{"formula": "FeCo2InC", "sg": "P4/mmm, no. 123", "xc": "r²SCAN", "ħω_p (intraband, unscreened) [eV]": 3.55, "lowest-energy plasmon [eV]": 15.51, "solar absorptance of an opaque sample [%]": 50, "luminous transmittance of a 10 nm thick film [%]": 28, "spectral extent of optical hyperbolicity [eV]": 0.00, "average interband ε₂ between 800 and 2500 nm": 24}
{"formula": "TiCoB", "sg": "Pnma, no. 62", "xc": "r²SCAN", "ħω_p (intraband, unscreened) [eV]": 2.97, "lowest bare plasma energy over all polarisations [eV]": 2.68, "lowest-energy plasmon [eV]": 20.44, "solar absorptance of an opaque sample [%]": 42, "luminous transmittance of a 10 nm thick film [%]": 17, "spectral extent of optical hyperbolicity [eV]": 0.00}
{"formula": "La3IrPt2Zn3", "sg": "P-62m, no. 189", "xc": "r²SCAN", "ħω_p (intraband, unscreened) [eV]": 3.37, "lowest bare plasma energy over all polarisations [eV]": 3.05, "lowest-energy plasmon [eV]": 12.90, "plasmonic figure of merit −ε′/ε″ at 633 nm": 0.57, "solar absorptance of an opaque sample [%]": 40, "luminous transmittance of a 10 nm thick film [%]": 40}
{"formula": "ScIr6Al5", "sg": "Immm, no. 71", "xc": "r²SCAN", "ħω_p (intraband, unscreened) [eV]": 3.41, "lowest bare plasma energy over all polarisations [eV]": 3.22, "lowest-energy plasmon [eV]": 20.07, "solar absorptance of an opaque sample [%]": 50, "luminous transmittance of a 10 nm thick film [%]": 30, "spectral extent of optical hyperbolicity [eV]": 0.00}
{"formula": "La4YAu5", "sg": "P4/mmm, no. 123", "xc": "r²SCAN", "ħω_p (intraband, unscreened) [eV]": 4.88, "lowest bare plasma energy over all polarisations [eV]": 3.86, "lowest-energy plasmon [eV]": 11.83, "plasmonic figure of merit −ε′/ε″ at 633 nm": 0.28, "solar absorptance of an opaque sample [%]": 37, "luminous transmittance of a 10 nm thick film [%]": 34}
{"formula": "La2InSn2", "sg": "P4/mbm, no. 127", "xc": "r²SCAN", "ħω_p (intraband, unscreened) [eV]": 3.00, "lowest bare plasma energy over all polarisations [eV]": 2.80, "lowest-energy plasmon [eV]": 12.67, "solar absorptance of an opaque sample [%]": 45, "luminous transmittance of a 10 nm thick film [%]": 22, "spectral extent of optical hyperbolicity [eV]": 0.00}
{"formula": "Sc2SbSe", "sg": "Pnma, no. 62", "xc": "r²SCAN", "ħω_p (intraband, unscreened) [eV]": 2.08, "lowest bare plasma energy over all polarisations [eV]": 1.51, "lowest-energy plasmon [eV]": 17.23, "solar absorptance of an opaque sample [%]": 60, "luminous transmittance of a 10 nm thick film [%]": 40, "spectral extent of optical hyperbolicity [eV]": 0.00}
{"formula": "InGa2", "sg": "P63/mmc, no. 194", "xc": "r²SCAN", "ħω_p (intraband, unscreened) [eV]": 8.88, "lowest bare plasma energy over all polarisations [eV]": 8.66, "lowest-energy plasmon [eV]": 12.45, "plasmonic figure of merit −ε′/ε″ at 633 nm": 2.9, "solar absorptance of an opaque sample [%]": 9, "luminous transmittance of a 10 nm thick film [%]": 10}
{"formula": "Sr2PtCuIn4", "sg": "Amm2, no. 38", "xc": "r²SCAN", "ħω_p (intraband, unscreened) [eV]": 4.27, "lowest bare plasma energy over all polarisations [eV]": 3.67, "lowest-energy plasmon [eV]": 11.10, "plasmonic figure of merit −ε′/ε″ at 633 nm": 0.15, "solar absorptance of an opaque sample [%]": 40, "luminous transmittance of a 10 nm thick film [%]": 26}
{"formula": "Nb3V2Mo3", "sg": "Immm, no. 71", "xc": "r²SCAN", "ħω_p (intraband, unscreened) [eV]": 6.18, "lowest bare plasma energy over all polarisations [eV]": 4.61, "lowest-energy plasmon [eV]": 11.07, "plasmonic figure of merit −ε′/ε″ at 633 nm": 0.21, "solar absorptance of an opaque sample [%]": 33, "luminous transmittance of a 10 nm thick film [%]": 16}
{"formula": "Y2Te5", "sg": "Cmcm, no. 63", "xc": "r2SCAN+rVV10", "ħω_p (intraband, unscreened) [eV]": 5.64, "lowest bare plasma energy over all polarisations [eV]": 0.12, "lowest-energy plasmon [eV]": 2.25, "width of the transparent region above the plasmon frequency [eV]": 0.00, "solar absorptance of an opaque sample [%]": 45}
{"formula": "LaYPS", "sg": "R3m, no. 160", "xc": "r²SCAN", "ħω_p (intraband, unscreened) [eV]": 4.63, "lowest-energy plasmon [eV]": 1.67, "width of the transparent region above the plasmon frequency [eV]": 0.48, "solar absorptance of an opaque sample [%]": 53, "luminous transmittance of a 10 nm thick film [%]": 78, "spectral extent of optical hyperbolicity [eV]": 0.00}
{"formula": "Fe2PtCu", "sg": "I4/mmm, no. 139", "xc": "r²SCAN", "ħω_p (intraband, unscreened) [eV]": 6.52, "lowest bare plasma energy over all polarisations [eV]": 6.45, "plasmonic figure of merit −ε′/ε″ at 633 nm": 0.43, "solar absorptance of an opaque sample [%]": 33, "luminous transmittance of a 10 nm thick film [%]": 25, "spectral extent of optical hyperbolicity [eV]": 0.00}
{"formula": "Pd4Sn3Ge", "sg": "Pm", "xc": "r²SCAN", "ħω_p (intraband, unscreened) [eV]": 5.02, "lowest bare plasma energy over all polarisations [eV]": 4.43, "lowest-energy plasmon [eV]": 15.23, "plasmonic figure of merit −ε′/ε″ at 633 nm": 0.16, "solar absorptance of an opaque sample [%]": 38, "luminous transmittance of a 10 nm thick film [%]": 20}
{"formula": "PdPt9In2", "sg": "P4/mmm, no. 123", "xc": "r²SCAN", "ħω_p (intraband, unscreened) [eV]": 3.91, "lowest bare plasma energy over all polarisations [eV]": 3.35, "lowest-energy plasmon [eV]": 23.68, "plasmonic figure of merit −ε′/ε″ at 633 nm": 0.52, "solar absorptance of an opaque sample [%]": 31, "luminous transmittance of a 10 nm thick film [%]": 20}
{"formula": "Ba2ScZn3Sn4", "sg": "P-4m2, no. 115", "xc": "r²SCAN", "ħω_p (intraband, unscreened) [eV]": 3.80, "lowest bare plasma energy over all polarisations [eV]": 1.26, "lowest-energy plasmon [eV]": 11.38, "solar absorptance of an opaque sample [%]": 46, "luminous transmittance of a 10 nm thick film [%]": 23, "spectral extent of optical hyperbolicity [eV]": 0.36}
{"formula": "SrAg2Sb2", "sg": "P4/nmm", "xc": "r2SCAN+rVV10", "ħω_p (intraband, unscreened) [eV]": 4.39, "lowest bare plasma energy over all polarisations [eV]": 1.48, "lowest-energy plasmon [eV]": 1.79, "width of the transparent region above the plasmon frequency [eV]": 0.00, "solar absorptance of an opaque sample [%]": 49}
{"formula": "In6Bi", "sg": "R-3, no. 148", "xc": "r²SCAN", "ħω_p (intraband, unscreened) [eV]": 8.03, "lowest bare plasma energy over all polarisations [eV]": 7.95, "lowest-energy plasmon [eV]": 11.37, "plasmonic figure of merit −ε′/ε″ at 633 nm": 1.7, "solar absorptance of an opaque sample [%]": 14, "luminous transmittance of a 10 nm thick film [%]": 14}
{"formula": "CuAu3Al2", "sg": "C2/m, no. 12", "xc": "r²SCAN", "ħω_p (intraband, unscreened) [eV]": 5.83, "lowest bare plasma energy over all polarisations [eV]": 5.41, "plasmonic figure of merit −ε′/ε″ at 633 nm": 0.52, "solar absorptance of an opaque sample [%]": 31, "luminous transmittance of a 10 nm thick film [%]": 23, "spectral extent of optical hyperbolicity [eV]": 0.00}
{"formula": "SmFe2Ge2", "sg": "I4/mmm, no. 139", "xc": "r²SCAN", "ħω_p (intraband, unscreened) [eV]": 3.90, "lowest bare plasma energy over all polarisations [eV]": 3.70, "lowest-energy plasmon [eV]": 16.19, "plasmonic figure of merit −ε′/ε″ at 633 nm": 0.02, "solar absorptance of an opaque sample [%]": 48, "luminous transmittance of a 10 nm thick film [%]": 33}
{"formula": "Sc3Ru4Al", "sg": "Pmmm, no. 47", "xc": "r²SCAN", "ħω_p (intraband, unscreened) [eV]": 5.28, "lowest bare plasma energy over all polarisations [eV]": 4.45, "lowest-energy plasmon [eV]": 14.32, "plasmonic figure of merit −ε′/ε″ at 633 nm": 0.13, "solar absorptance of an opaque sample [%]": 39, "luminous transmittance of a 10 nm thick film [%]": 44}
{"formula": "CuSi", "sg": "Immm, no. 71", "xc": "r²SCAN", "ħω_p (intraband, unscreened) [eV]": 6.57, "lowest bare plasma energy over all polarisations [eV]": 6.30, "plasmonic figure of merit −ε′/ε″ at 633 nm": 0.30, "solar absorptance of an opaque sample [%]": 34, "luminous transmittance of a 10 nm thick film [%]": 23, "spectral extent of optical hyperbolicity [eV]": 0.00}
{"formula": "ScIrIn", "sg": "P-62m, no. 189", "xc": "r²SCAN", "ħω_p (intraband, unscreened) [eV]": 3.52, "lowest bare plasma energy over all polarisations [eV]": 3.31, "lowest-energy plasmon [eV]": 12.31, "solar absorptance of an opaque sample [%]": 48, "luminous transmittance of a 10 nm thick film [%]": 26, "spectral extent of optical hyperbolicity [eV]": 0.00}
{"formula": "TiV2Mo3B4", "sg": "Amm2", "xc": "r²SCAN", "ħω_p (intraband, unscreened) [eV]": 3.23, "lowest bare plasma energy over all polarisations [eV]": 3.12, "lowest-energy plasmon [eV]": 23.76, "solar absorptance of an opaque sample [%]": 41, "luminous transmittance of a 10 nm thick film [%]": 18, "spectral extent of optical hyperbolicity [eV]": 0.00}
{"formula": "Mg6Rh5Pt", "sg": "Immm, no. 71", "xc": "r²SCAN", "ħω_p (intraband, unscreened) [eV]": 6.32, "lowest bare plasma energy over all polarisations [eV]": 5.95, "lowest-energy plasmon [eV]": 15.27, "plasmonic figure of merit −ε′/ε″ at 633 nm": 0.47, "solar absorptance of an opaque sample [%]": 31, "luminous transmittance of a 10 nm thick film [%]": 32}
{"formula": "LaRuGe", "sg": "I4/mmm, no. 139", "xc": "r²SCAN", "ħω_p (intraband, unscreened) [eV]": 2.15, "lowest bare plasma energy over all polarisations [eV]": 1.75, "lowest-energy plasmon [eV]": 13.77, "solar absorptance of an opaque sample [%]": 50, "luminous transmittance of a 10 nm thick film [%]": 20, "spectral extent of optical hyperbolicity [eV]": 0.00}
{"formula": "Nb2Pd6Pt", "sg": "C2/m, no. 12", "xc": "r²SCAN", "ħω_p (intraband, unscreened) [eV]": 3.21, "lowest bare plasma energy over all polarisations [eV]": 2.81, "lowest-energy plasmon [eV]": 9.45, "solar absorptance of an opaque sample [%]": 38, "luminous transmittance of a 10 nm thick film [%]": 15, "spectral extent of optical hyperbolicity [eV]": 0.00}
{"formula": "Hf4Ni3Cu", "sg": "Pmm2", "xc": "r²SCAN", "ħω_p (intraband, unscreened) [eV]": 3.14, "lowest bare plasma energy over all polarisations [eV]": 2.61, "lowest-energy plasmon [eV]": 15.63, "solar absorptance of an opaque sample [%]": 42, "luminous transmittance of a 10 nm thick film [%]": 25, "spectral extent of optical hyperbolicity [eV]": 0.00}
{"formula": "Ag7Au2", "sg": "P-31m, no. 162", "xc": "r²SCAN", "ħω_p (intraband, unscreened) [eV]": 8.15, "lowest bare plasma energy over all polarisations [eV]": 7.73, "plasmonic figure of merit −ε′/ε″ at 633 nm": 9.3, "solar absorptance of an opaque sample [%]": 11, "luminous transmittance of a 10 nm thick film [%]": 61, "spectral extent of optical hyperbolicity [eV]": 0.00}
{"formula": "Pd2AgAl3", "sg": "P4/mmm, no. 123", "xc": "r²SCAN", "ħω_p (intraband, unscreened) [eV]": 7.53, "lowest bare plasma energy over all polarisations [eV]": 7.17, "lowest-energy plasmon [eV]": 16.80, "plasmonic figure of merit −ε′/ε″ at 633 nm": 0.03, "solar absorptance of an opaque sample [%]": 31, "luminous transmittance of a 10 nm thick film [%]": 31}
{"formula": "GeAsTe3", "sg": "P21/m", "xc": "r2SCAN+rVV10", "ħω_p (intraband, unscreened) [eV]": 2.81, "lowest bare plasma energy over all polarisations [eV]": 1.79, "lowest-energy plasmon [eV]": 17.35, "solar absorptance of an opaque sample [%]": 45, "luminous transmittance of a 10 nm thick film [%]": 14, "spectral extent of optical hyperbolicity [eV]": 0.00}
{"formula": "VMo5B4", "sg": "P4/m, no. 83", "xc": "r²SCAN", "ħω_p (intraband, unscreened) [eV]": 5.01, "lowest bare plasma energy over all polarisations [eV]": 3.79, "plasmonic figure of merit −ε′/ε″ at 633 nm": 0.19, "solar absorptance of an opaque sample [%]": 37, "luminous transmittance of a 10 nm thick film [%]": 21, "spectral extent of optical hyperbolicity [eV]": 0.00}